PBEsol+DMFT run on CsVS2 (C2/c), (100) slab, 10.2 Å film finished: electronic specific-heat coefficient γ = 31.620 mJ/(mol K²)